Calculated properties

Calculations on URu2Al10 (space group Cmcm) with r2SCAN meta-GGA yield an electric field gradient V$_{zz}$ at Ru of 2.80 ×10²¹ V/m², a ruthenium electric field gradient (EFG) asymmetry parameter of 0.20, a magnitude of the Ru quadrupole coupling constant of 31.1 MHz and a position of the highest-frequency peak in the ruthenium NQR spectrum of 9.27 MHz.

With r2SCAN+rVV10, we obtain for CaSeO3 (space group P21/c) an electric field gradient V$_{zz}$ at Ca of 3.43 ×10²¹ V/m², a calcium electric field gradient (EFG) asymmetry parameter of 0.39, a magnitude of the Ca quadrupole coupling constant of 3.38 MHz, a position of the highest-frequency peak in the calcium NQR spectrum of 0.713 MHz, an electric field gradient V$_{zz}$ at Se of -36.8 ×10²¹ V/m² and a selenium electric field gradient (EFG) asymmetry parameter of 0.12.

With r2SCAN meta-GGA, we obtain for TaV$_{5}$Mo$_{2}$ (space group No. 139) an electric field gradient V$_{zz}$ at Ta of 1.53 ×10²¹ V/m², a tantalum electric field gradient (EFG) asymmetry parameter of 0.00, a magnitude of the Ta quadrupole coupling constant of 117 MHz, a position of the highest-frequency peak in the tantalum NQR spectrum of 25.2 MHz, an electric field gradient V$_{zz}$ at Mo of 1.27 ×10²¹ V/m² and a molybdenum electric field gradient (EFG) asymmetry parameter of 0.93.

With r2SCAN meta-GGA, we obtain for BaLa$_{2}$F$_{8}$ (space group No. 123) an electric field gradient V$_{zz}$ at Ba of -13.9 ×10²¹ V/m², a barium electric field gradient (EFG) asymmetry parameter of 0.00, a magnitude of the Ba quadrupole coupling constant of 79.2 MHz, a position of the highest-frequency peak in the barium NQR spectrum of 39.6 MHz, an electric field gradient V$_{zz}$ at La of -6.52 ×10²¹ V/m² and a lanthanum electric field gradient (EFG) asymmetry parameter of 0.78.

Calculations on YSc3Se4 (space group Cmmm) with r2SCAN meta-GGA yield an electric field gradient V$_{zz}$ at Y of 0.13 ×10²¹ V/m² and an yttrium electric field gradient (EFG) asymmetry parameter of 0.09.

With r2SCAN meta-GGA, we obtain for potassium dithioferrate (KFeS$_{2}$) (space group No. 15) an electric field gradient V$_{zz}$ at S of -5.02 ×10²¹ V/m², a sulfur electric field gradient (EFG) asymmetry parameter of 0.24, a magnitude of the S quadrupole coupling constant of 8.42 MHz and a position of the highest-frequency peak in the sulfur NQR spectrum of 4.25 MHz.

Calculations on ScRhGe (space group No. 62) with r2SCAN meta-GGA yield an electric field gradient V$_{zz}$ at Sc of -1.70 ×10²¹ V/m², a scandium electric field gradient (EFG) asymmetry parameter of 0.55, a magnitude of the Sc quadrupole coupling constant of 9.05 MHz, a position of the highest-frequency peak in the scandium NQR spectrum of 1.88 MHz, an electric field gradient V$_{zz}$ at Rh of 4.68 ×10²¹ V/m² and a rhodium electric field gradient (EFG) asymmetry parameter of 0.77.

Calculations on LaCm$_{3}$O$_{4}$Br$_{4}$ (space group No. 38) with r2SCAN+rVV10 yield an electric field gradient V$_{zz}$ at La of 7.64 ×10²¹ V/m², a lanthanum electric field gradient (EFG) asymmetry parameter of 0.19, a magnitude of the La quadrupole coupling constant of 38.1 MHz and a position of the highest-frequency peak in the lanthanum NQR spectrum of 8.13 MHz.

With r2SCAN+rVV10, we obtain for Y$_{3}$PTe$_{2}$ (space group No. 12) an electric field gradient V$_{zz}$ at P of 0.13 ×10²¹ V/m² and a phosphorus electric field gradient (EFG) asymmetry parameter of 0.36.

With r2SCAN meta-GGA, we obtain for AgAuAl (space group P-6m2) an electric field gradient V$_{zz}$ at Ag of -0.72 ×10²¹ V/m², a silver electric field gradient (EFG) asymmetry parameter of 0.00, an electric field gradient V$_{zz}$ at Al of 2.24 ×10²¹ V/m², an aluminum electric field gradient (EFG) asymmetry parameter of 0.00, a magnitude of the Al quadrupole coupling constant of 7.93 MHz and a position of the highest-frequency peak in the aluminum NQR spectrum of 2.38 MHz.

With r2SCAN meta-GGA, we obtain for ScNi$_{6}$Al$_{6}$ (space group No. 71) an electric field gradient V$_{zz}$ at Sc of -1.20 ×10²¹ V/m², a scandium electric field gradient (EFG) asymmetry parameter of 0.26, a magnitude of the Sc quadrupole coupling constant of 6.40 MHz and a position of the highest-frequency peak in the scandium NQR spectrum of 1.36 MHz.

Calculations on Zr$_{2}$NbZn$_{6}$ (space group No. 191) with r2SCAN meta-GGA yield an electric field gradient V$_{zz}$ at Zr of -14.2 ×10²¹ V/m², a zirconium electric field gradient (EFG) asymmetry parameter of 0.00, a magnitude of the Zr quadrupole coupling constant of 60.3 MHz, a position of the highest-frequency peak in the zirconium NQR spectrum of 18.1 MHz, an electric field gradient V$_{zz}$ at Nb of -14.8 ×10²¹ V/m² and a niobium electric field gradient (EFG) asymmetry parameter of 0.00.

Calculations on MgZrN$_{2}$ (space group No. 166) with r2SCAN meta-GGA yield an electric field gradient V$_{zz}$ at Mg of 0.00 ×10²¹ V/m², an electric field gradient V$_{zz}$ at Zr of 2.07 ×10²¹ V/m², a zirconium electric field gradient (EFG) asymmetry parameter of 0.00, a magnitude of the Zr quadrupole coupling constant of 8.79 MHz, a position of the highest-frequency peak in the zirconium NQR spectrum of 2.64 MHz and an electric field gradient V$_{zz}$ at N of 0.172 ×10²¹ V/m².

Calculations on Ti3NbC2As2 (space group P3m1) with r2SCAN meta-GGA yield an electric field gradient V$_{zz}$ at Nb of -0.50 ×10²¹ V/m², a niobium electric field gradient (EFG) asymmetry parameter of 0.00, a magnitude of the Nb quadrupole coupling constant of 3.84 MHz and a position of the highest-frequency peak in the niobium NQR spectrum of 0.640 MHz.

With r2SCAN meta-GGA, we obtain for Mn$_{4}$Co$_{3}$Ni (space group No. 139) an electric field gradient V$_{zz}$ at Mn of 0.03 ×10²¹ V/m², an electric field gradient V$_{zz}$ at Ni of 0.42 ×10²¹ V/m², a nickel electric field gradient (EFG) asymmetry parameter of 0.00, a magnitude of the Ni quadrupole coupling constant of 1.65 MHz and a position of the highest-frequency peak in the nickel NQR spectrum of 0.825 MHz.

With r2SCAN meta-GGA, we obtain for ScMg$_{5}$Pt$_{6}$ (space group No. 65) an electric field gradient V$_{zz}$ at Sc of -1.99 ×10²¹ V/m², a scandium electric field gradient (EFG) asymmetry parameter of 0.31, a magnitude of the Sc quadrupole coupling constant of 10.6 MHz and a position of the highest-frequency peak in the scandium NQR spectrum of 2.25 MHz.

Calculations on RbCaAlTe3 (space group Cmcm) with r2SCAN+rVV10 yield an electric field gradient V$_{zz}$ at Rb of 0.23 ×10²¹ V/m², a rubidium electric field gradient (EFG) asymmetry parameter of 0.80, a magnitude of the Rb quadrupole coupling constant of 0.751 MHz, a position of the highest-frequency peak in the rubidium NQR spectrum of 0.414 MHz, an electric field gradient V$_{zz}$ at Ca of 1.38 ×10²¹ V/m² and a calcium electric field gradient (EFG) asymmetry parameter of 0.29.

With r2SCAN meta-GGA, we obtain for RbCdPO$_{4}$ (space group No. 11) an electric field gradient V$_{zz}$ at P of 1.20 ×10²¹ V/m² and a phosphorus electric field gradient (EFG) asymmetry parameter of 0.42.

Calculations on BaLaNiTe$_{3}$ (space group No. 63) with r2SCAN+rVV10 yield an electric field gradient V$_{zz}$ at Ba of -3.68 ×10²¹ V/m², a barium electric field gradient (EFG) asymmetry parameter of 0.37, a magnitude of the Ba quadrupole coupling constant of 21.0 MHz, a position of the highest-frequency peak in the barium NQR spectrum of 10.8 MHz, an electric field gradient V$_{zz}$ at La of 3.01 ×10²¹ V/m² and a lanthanum electric field gradient (EFG) asymmetry parameter of 0.35.

With r2SCAN meta-GGA, we obtain for TiCoIrGe (space group No. 119) an electric field gradient V$_{zz}$ at Ti of -2.28 ×10²¹ V/m², a titanium electric field gradient (EFG) asymmetry parameter of 0.00, a magnitude of the Ti quadrupole coupling constant of 13.6 MHz, a position of the highest-frequency peak in the titanium NQR spectrum of 2.91 MHz, an electric field gradient V$_{zz}$ at Co of -5.15 ×10²¹ V/m² and a cobalt electric field gradient (EFG) asymmetry parameter of 0.00.

Calculations on La$_{15}$GdO$_{24}$ (space group No. 5) with r2SCAN meta-GGA yield an electric field gradient V$_{zz}$ at Gd of -10.6 ×10²¹ V/m², a gadolinium electric field gradient (EFG) asymmetry parameter of 0.14, a magnitude of the Gd quadrupole coupling constant of 327 MHz and a position of the highest-frequency peak in the gadolinium NQR spectrum of 164 MHz.

With r2SCAN+rVV10, we obtain for Pb$_{2}$AsAt (space group No. 166) an electric field gradient V$_{zz}$ at At of 39.1 ×10²¹ V/m² and an astatine electric field gradient (EFG) asymmetry parameter of 0.00.

Calculations on K$_{2}$Mg$_{2}$Si$_{2}$O$_{7}$ (space group No. 162) with r2SCAN meta-GGA yield an electric field gradient V$_{zz}$ at K of -5.01 ×10²¹ V/m², a potassium electric field gradient (EFG) asymmetry parameter of 0.00, a magnitude of the K quadrupole coupling constant of 7.30 MHz, a position of the highest-frequency peak in the potassium NQR spectrum of 3.65 MHz, an electric field gradient V$_{zz}$ at Mg of 0.081 ×10²¹ V/m² and a magnesium electric field gradient (EFG) asymmetry parameter of 0.00.

With r2SCAN meta-GGA, we obtain for GaSi$_{3}$C$_{3}$N (space group No. 6) an electric field gradient V$_{zz}$ at Ga of 7.99 ×10²¹ V/m², a gallium electric field gradient (EFG) asymmetry parameter of 0.90, a magnitude of the Ga quadrupole coupling constant of 33.0 MHz, a position of the highest-frequency peak in the gallium NQR spectrum of 18.6 MHz, an electric field gradient V$_{zz}$ at N of 0.96 ×10²¹ V/m² and a nitrogen electric field gradient (EFG) asymmetry parameter of 0.97.